DFT (r2SCAN) predicts that LaBC5 (#5) has a conventional cell volume (14 atoms) of 162.4 Å³.
DFT (r2SCAN) gives Nb5Ir (#65) a conventional cell volume (Z = 2) of 206.3 Å³.
DFT (r2SCAN) gives lithium metaborate (#122) a conventional cell volume (Z = 4) of 114.1 Å³.
DFT-PBEsol predicts that LuNbO4 (P2/c) has a conventional cell volume (Z = 2) of 139.6 Å³.
DFT (r2SCAN) gives GdSbO3 (P21/m) a conventional cell volume of 158.5 Å³ and a number of atoms in the cell of 10.
DFT-PBEsol gives LuWO4 (#13) a conventional cell volume (Z = 2) of 140.1 Å³.
PET-OMAD-S (machine-learned potential) predicts that MgTiCu2Ga2 (#164) has a conventional cell volume of 89.29 Å³ and a number of formula units Z of 1.
DFT-PBEsol predicts that Sc2TiSiO7 (#8) has a conventional cell volume (22 atoms) of 268.0 Å³.